1. Cs2KMnF6 (space group Fm-3m): revTPSS total spin moment per formula unit 4.0 μB
2. Ca2CoNbO6 (space group R-3): r2SCAN+U net moment 0.00 μB/formula unit
3. SrO (space group P63/mmc): hybrid DFT (HSE06) net magnetic moment 0.00 μB per formula unit
4. dehydroxylated pyrophyllite (Al2Si4O11): r2SCAN+D4 net moment per formula unit 0.00 μB
5. LiCu2F5 (space group C2/c): DFT (r2SCAN) magnetic moment per formula unit 0.00 μB
6. Cs2RbYF6 (space group Fm-3m): DFT (r2SCAN) net moment per formula unit 0.00 μB
7. sulvanite-type Cu3NbS4: DFT (r2SCAN) total spin moment 0.00 μB per formula unit
8. EuCdSn (space group P63mc): LDA+U+SOC magnetic moment 7.00 μB per formula unit
9. K2NiSb2 (space group Cmcm): DFT-PBE M_tot per f.u. 0.00 μB
10. CdNb2O6 (space group P-3): hybrid DFT (HSE06) total spin moment 0.00 μB per formula unit
11. orthopyroxene MnGeO3: BEEF-vdW (remark: in its own antiferromagnetic order) net magnetic moment 0.00 μB per formula unit
12. Cs3As7 (space group F-43m): hybrid DFT (HSE06) magnetic moment 0.00 μB per formula unit
13. Rb2Y2Ti3O10 (space group P21/c): DFT (r2SCAN) net moment 0.00 μB/formula unit
14. AgAlGe2As4 (space group I-4): DFT (r2SCAN) total spin moment 0.00 μB/formula unit
15. Sr6Ti4IrNbV12O48 (space group P-1): DFT (r2SCAN) magnetic moment 0.00 μB/formula unit
16. Sr2FeNbO6 (space group C2/m): HISS (remark: not the ground state) total spin moment per formula unit 5.0 μB
17. rutile VO2 (space group P42/mnm): DFT (LDA) magnetic moment 0.83 μB per formula unit
18. cubic quadruple perovskite CaMn7O12: hybrid DFT (HSE06) (remark: not the ground state) net moment per formula unit 27.00 μB
19. Ni2SiTe4 (space group I4/mmm): r2SCAN+rVV10 net moment per formula unit 0.00 μB
20. ScOI (space group Pmmn): vdW-DF-cx total spin moment 0.00 μB/formula unit
21. Ba2Fe3CuGa10 (space group Cm): DFT (r2SCAN) (remark: another spin order may be lower) total magnetic moment 5.86 μB per formula unit
22. RuPt2RhNi2 (space group C2): DFT-PBE (remark: another spin order may be lower) magnetic moment per formula unit 1.61 μB
23. LaSbTe (space group P4/nmm): r2SCAN+rVV10 total spin moment 0.00 μB per formula unit
24. ZnGa2Al2As4S (space group R3m): hybrid DFT (HSE06) total spin moment 0.00 μB/formula unit
25. VNiSi (space group F-43m): DFT-PBE (remark: another spin order may be lower) total spin moment 0.92 μB per formula unit
26. MnGa2Se4 (space group I-4): DFT (r2SCAN) total spin moment per formula unit 0.00 μB
27. Sc2Se3 (space group Immm): DFT (r2SCAN) magnetic moment 0.00 μB/formula unit
28. LiCuAs (space group F-43m): DFT (r2SCAN) total magnetic moment 0.00 μB per formula unit
29. SrNi2O4Br (space group P21/m): r2SCAN+rVV10 (remark: the magnetic order is undecided) magnetic moment 1.00 μB/formula unit
30. NH4SiBr3 (space group R3c): r2SCAN+rVV10 total magnetic moment per formula unit 0.00 μB
31. Sr3NiPt5 (space group Imma): DFT (r2SCAN) total spin moment 0.00 μB per formula unit
32. Ti3InC2 MAX phase: DFT (r2SCAN) magnetic moment 0.00 μB/formula unit